Simulation summary

Within HSE, C4FeO4 (Ibam) (fixed RuC4O4 cell) is found to have a calculated energy band gap of 2.72 eV.

Within r2SCAN+rVV10, C7H14ClNO6 (P-1) is found to have a calculated energy band gap of 4.38 eV.

Cu2TcI6 (R-3) was studied in HSE, where its calculated energy band gap equals 1.25 eV.

Within GGA-PBEsol, BiLaO2S (I4mm) is found to have a calculated energy band gap of 1.90 eV.

Within r2SCAN+U, CuO8Se2Sr (P-1) is found to have a calculated energy band gap of 2.32 eV.

Within r²SCAN, AgAlCa6 (I4/mmm) is found to have a calculated energy band gap of 0.00 eV.

Within HSE, CdCl2EuH2O2 (P3m1) is found to have a calculated energy band gap of 0.42 eV.

B1 sodium hydride was studied in GW (G0W0@r2SCAN), where its calculated energy band gap equals 6.76 eV.

Within HSE, CuAgCdSiS2Te2 (C2) is found to have a calculated energy band gap of 1.04 eV.

Within GGA-PBEsol, Cd2HgMgTe4 (P3m1) is found to have a calculated energy band gap of 0.38 eV.

Bi2La4Sb2YZr3 (C2) was studied in HSE12s, where its calculated energy band gap equals 0.00 eV.

Al2MgO6Sn (P-3m1) was studied in HSE06+D3, where its calculated energy band gap equals 1.65 eV.